Calculated properties

1. Li4Ge4AsP3 (R3m, #160): HSE06 hybrid DFT m_h* (harmonic average over directions) 0.420 m₀, modulus of rigidity (Hill average) 25.63 GPa, VRH-averaged elastic modulus E 63.45 GPa, C11 126.6 GPa, C12 23.29 GPa, C13 17.92 GPa
2. CaBi2O6 (P-31m, #162), +1% biaxial strain in the (10-10) plane: r2SCAN meta-GGA (remark: doubtful) m_h* (harmonic average over directions) 3.692 m₀
3. C14H12Cl6Si2 (P-1, #2), at 1.5 GPa: HSE06+D3 (remark: doubtful) m_h* (harmonic average over directions) 2.872 m₀
4. Ba2ZrPtO6 (Fm-3m): DFT (PBEsol) (remark: doubtful) m_h* (harmonic average over directions) 1.842 m₀